With r²SCAN+rVV10, we obtain for Ba₂ScHO₃ [P4/nmm] a ρ of 5.20 g/cc, an energy above the convex hull of competing phases of -19 meV atom⁻¹ and an atomisation energy per atom of 5.66 eV atom⁻¹. Calculations on K₃CrF₆ [Fm3̄m] with r²SCAN+U yield a ρ of 2.84 g/cc. Calculations on BaBe2As2 [I4/mmm] with r2SCAN yield a ρ of 5.12 g/cc and an atomisation energy per atom of 3.85 eV atom⁻¹. With r²SCAN+rVV10, we obtain for wurtsalt ZnZrN₂ a ρ of 6.29 g/cc, an energy above the convex hull of competing phases of -53 meV atom⁻¹ and an atomisation energy per atom of 5.49 eV atom⁻¹.